Simulation summary

## Pb3MgS4 [P4/mmm]
MS-B86bl results
conventional cell volume (8 atoms): 201.3 Å³
volume per atom: 25.17 Å³

## PbSbO2I [P21/m]
PBEsol results
unit cell volume: 235.7 Å³
number of atoms in the cell: 10
volume per atom: 23.57 Å³

## intermetallic Ta2CrCu [Fm-3m, No. 225]
GAM results
conventional cell volume (Z = 4): 241.6 Å³

## chromium nickel platinum nitride Cr5NiPt2N2 [I4/mmm, No. 139]
PBEsol results
remark: doubtful
conventional cell volume: 220.6 Å³
number of atoms in the cell: 20

## MgIr2In [Fm-3m]
r²SCAN results
volume of the conventional unit cell: 251.7 Å³
number of formula units Z: 4
volume per atom: 15.73 Å³

## hafnium platinum selenide HfPtSe4 [P2/m, No. 10]
r2SCAN+D3(BJ) results
unit cell volume (6 atoms): 140.6 Å³
volume per atom: 23.43 Å³

## RaSrTi2O6 [Cmc21]
r²SCAN results
conventional cell volume (40 atoms): 542.4 Å³

## intermetallic LiYbPb [P-6m2, No. 187]
r2SCAN+rVV10 results
unit cell volume: 217.8 Å³
number of formula units Z: 3
volume per atom: 24.20 Å³

## Ga2PAs [P3m1, No. 156]
PBEsol results
cell volume: 85.31 Å³
number of formula units Z: 1

## CeIr2Be2 [I4/mmm]
r²SCAN results
volume of the unit cell (Z = 2): 155.3 Å³

## ordered W0.5Mo0.5N [P-3m1, No. 164]
PET-OMat-S (machine-learned potential) results
cell volume: 40.49 Å³
number of atoms in the cell: 4
volume per atom: 10.12 Å³

## KNaTa2O6 [P4/mmm]
HSE06 results
volume of the unit cell (10 atoms): 124.6 Å³
volume per atom: 12.46 Å³

## Ba2SrCu2HgO6 [P4/mmm]
r²SCAN results
conventional cell volume (12 atoms): 198.2 Å³
volume per atom: 16.52 Å³

## barium indium oxide Ba2InO4 [I4/mmm, No. 139]
HSE06 results
volume of the unit cell (Z = 2): 235.1 Å³

## K2Be3SiAs4 [Cm, No. 8]
r2SCAN+rVV10 results
cell volume: 403.6 Å³
number of atoms in the cell: 20

## GeSiS2Se2 [C2]
PET-OMAD-S (machine-learned potential) results
cell volume V: 292.6 Å³
number of formula units Z: 2

## rock-salt ZrC [Fm-3m]
r2SCAN+rVV10 results
cell volume V: 104.0 Å³
number of atoms in the cell: 8

## lead mercury bromide PbHgBr2 [R-3m, No. 166]
r2SCAN+rVV10 results
volume of the conventional unit cell (hexagonal axes): 439.8 Å³
number of formula units Z: 3

## HfZrTiN2 [Cm]
r²SCAN results
unit-cell volume: 264.7 Å³
number of formula units Z: 4

## scandium rhodium phosphide Sc2Rh12P7 [P-6, No. 174]
r²SCAN results
volume of the unit cell (Z = 1): 295.5 Å³

## CaAsP [Pm, No. 6]
HISS results
cell volume (6 atoms): 130.8 Å³

## lanthanum iron silicide LaFe4Si2 [P4/nmm, No. 129]
r²SCAN results
unit-cell volume: 213.9 Å³
number of atoms in the cell: 14
volume per atom: 15.28 Å³

## barium lanthanum nitride BaLaN4 [C2, No. 5]
r²SCAN results
unit-cell volume: 195.7 Å³
number of formula units Z: 2
volume per atom: 16.31 Å³

## intermetallic ZrRh4In3 [I4/mmm, No. 139]
r²SCAN results
unit cell volume: 266.9 Å³
number of formula units Z: 2

## vanadium(III) chloride [R-3, No. 148]
r²SCAN results
unit cell volume (hexagonal axes, Z = 6): 587.5 Å³

## GeSi5N8 [Pm, No. 6]
LDA results
unit cell volume: 147.9 Å³
number of formula units Z: 1
volume per atom: 10.56 Å³

## yttrium nickel arsenide YNiAs [P-6m2, No. 187]
BEEF-vdW results
unit cell volume: 55.76 Å³
number of formula units Z: 1

## Sc5BN6 [P3m1, No. 156]
r²SCAN results
unit cell volume (12 atoms): 158.9 Å³

## intermetallic InYAl [P63/mmc, No. 194]
r²SCAN results
conventional cell volume (6 atoms): 138.1 Å³

## Sr2ZrRuO6 [P4/mmm]
PBE results
unit cell volume (Z = 1): 135.6 Å³

## MoN2 [P63/mmc]
LDA results
unit cell volume: 55.37 Å³
number of formula units Z: 2
volume per atom: 9.228 Å³

## GeBiSbS4 [I-4m2, No. 119]
PET-OMat-S (machine-learned potential) results
volume of the unit cell: 339.3 Å³
number of formula units Z: 2